Computed values

## W₂InCuO₈ [C2/c]
r2SCAN results
remark: without LO-TO splitting
top optical phonon: 866 cm⁻¹

## VPuInCl₆ [P3̄1c]
r²SCAN+U results
electrons per atom (filled shells, In 5s): 1.9
band centre from the valence band top (filled shells, In 5s): -2.54 eV
electrons per atom (filled shells, In 5p): 0.6
electrons per atom (filled shells, Pu 6d): 1.7
electrons per atom (filled shells, Pu 5f): 5.2
band centre from the valence band top (filled shells, Pu 5f): -1.10 eV

## IrY₂O₆ [P4₂/mnm]
r²SCAN and HSE06 results
highest polar longitudinal frequency: 747 cm-1

## SnBa₅Cl₅ [C2/m]
r²SCAN+rVV10 results
field gradient Vzz (Sn): 5.34 ×10²¹ V/m²
field gradient's asymmetry (Sn): 0.98

## wolframite-type NbGaO₄
HSE06+BSE results
binding energy of the lowest direct exciton: 0.641 eV
energy of the lowest bright exciton: 4.210 eV
refractive index at 589 nm with excitons: 2.314

## K₂MoO₆Se [P2₁/c]
HSE06 results
calculated band gap: 4.8 eV

## HgPbF₆ [R3̄]
r2SCAN results
mean electron mass: 0.53 electron masses

## MgPbNaCl₆ [P3̄1c]
r²SCAN+rVV10 results
electron mass (in the ab plane): 1.8 m_e
electron mass (along c): 6.5 m_e

## P [Amm2]
HSE06+D3(BJ) results
calculated widest gap near the Fermi level: 1.496 eV
calculated gap between filled and empty levels: 1.496 eV
experimental value: P (black phosphorus): band gap 0.3 eV (layered)

## orthorhombic GeS (001)/cubic ZrO₂ (110) interface
r²SCAN+rVV10 results
work of separation: 1.12 J/m²
shortest distance across: 1.86 Å
interface dipole: 0.944 eV

## CrMo₃V₆ [P2₁/m]
r2SCAN results
states at the Fermi level: 0.89 per eV per atom

## NiSr₂Ba [Cmcm]
r²SCAN+rVV10 results
absorption of a small sphere in water (400 to 700 nm): 33 μm²/μm³
absorption of a small sphere in water (700 to 1350 nm): 6.8 μm²/μm³

## Pd₄Cu₃O₁₂ [Im3̄]
r2SCAN results
density: 6.68 g/cm³

## Bi₂GaLa [P6/mmm]
r²SCAN+rVV10 results
interband ε2 (0.5 eV): 74
interband ε2 (0.75 eV): 44
interband ε2 (1 eV): 33
interband ε2 (1.25 eV): 26
interband ε2 (1.5 eV): 22
interband ε2 (2 eV): 17

## Cr₂Ba₂TlF₁₁ [I4/mmm]
r²SCAN+U results
electron density of states mass: 7.8 m_e
effective density of conduction states at 300 K: 5.5e+20 per cm³
distance to the next conduction band of its spin: 0.03 eV
hole mass: 44 m_e
hole density of states mass: 22 m_e
effective density of valence states at 300 K: 2.6e+21 per cm³

## TaSi₂ [I4/mmm]
r2SCAN results
elastic constant (C11): 289 GPa
elastic constant (C12): 148 GPa
elastic constant (C13): 106 GPa
elastic constant (C33): 449 GPa
elastic constant (C44): 204 GPa
elastic constant (C66): 206 GPa

## PdMgCa₂Ba [P4/mmm]
r2SCAN results
site moments (Ba): 0.20 μB
site moments (Pd): 0.08 μB

## Ga₃IrSc₂ [Fmmm]
r2SCAN results
states at Fermi level with spin-orbit coupling: 0.41 per eV per atom

## C₂₈H₁₈Cl₆ [P1̄]
r²SCAN+rVV10 results
mean Bader charge (C): 0.01 e
mean Bader charge (H): 0.07 e
mean Bader charge (Cl): -0.25 e

## AlHg₂CuTe₄ [Pmn2₁], missing tellurium atom (VTe), 2a site, fractional coordinates 0, 0.14, 0.65, growth limit where the defect forms most readily
r²SCAN+rVV10 with HSE06 band edges results
formation energy with Fermi level at valence band top (charge +2): 1.58 eV
formation energy with Fermi level at valence band top (charge 0): 1.34 eV
formation energy with Fermi level at valence band top (charge -1): 2.29 eV
formation energy with Fermi level at valence band top (charge -2): 2.68 eV

## antiperovskite Ca₃SbN
GW (G₀W₀@r²SCAN) results
calculated band gap: 1.5 eV

## CuSrO₂ [Cmmm]
r2SCAN results
density of states within about 0.2 eV of the Fermi level: 0.446 states/eV per atom

## 1L-MoSi₂N₄/1L-PbFI
r²SCAN+rVV10 with HSE06 band edges results
remark: this method failed a lab check: barrier for holes
hole barrier from the lower sheet into the upper: -0.989 eV

## TaPdBO₆ [P1̄]
r2SCAN results
energy of formation: -2.1 eV per atom